Calculated properties

* rhombohedral RbGa<sub>15</sub>O<sub>23</sub> (rubidium gallium oxide) (space group R-3m), treated as non-magnetic: r²SCAN density 6.05 g/cm³, cohesive energy 4.83 eV/atom
* cubic RbNaSiF<sub>6</sub> (space group F-43m): r²SCAN density 3.16 g/cm³, energy above competing phases 30 meV/atom, cohesive energy 4.66 eV/atom
* orthorhombic Ta-Mn-Ir compound TaMn<sub>6</sub>Ir<sub>6</sub> (space group Cmmm): r²SCAN density 14.90 g/cm³, energy above competing phases 28 meV/atom, cohesive energy 5.88 eV/atom, states at Fermi level 0.45 per eV per atom
* AlZrF6 (space group P-1): r²SCAN density 3.56 g/cm³, energy above competing phases 114 meV/atom, cohesive energy 5.55 eV/atom
* orthorhombic Au<sub>3</sub>IBr (space group Cmcm): r2SCAN+D4 density 9.32 g/cm³
* BaCu3V2O8(OH)2 (space group C2/m): r²SCAN density 4.69 g/cm³, energy above competing phases -5 meV/atom, cohesive energy 4.98 eV/atom [experimental value: BaCu3V2O8(OH)2 (vesignieite): density 4.604 g/cm³ (single crystal, observed specific gravity)]
* hexagonal ScAuSi (scandium gold silicide) (space group P-6m2): r2SCAN+rVV10 density 8.54 g/cm³, cohesive energy 5.09 eV/atom, states at Fermi level 0.12 per eV per atom
* tetragonal Cs<sub>2</sub>ZnPdF<sub>6</sub> (cesium zinc palladium fluoride) (space group I4/mmm): r2SCAN+rVV10 density 5.46 g/cm³, cohesive energy 3.79 eV/atom